Calculated properties

Formula, Space group, Case, Functional, Electron density-of-states effective mass (HSE06) [m_0]
Ga₂GeTe, "I4̄2d, tetragonal", carriers: electrons, "HSE06 with spin-orbit coupling where it matters, at 300 K", 0.06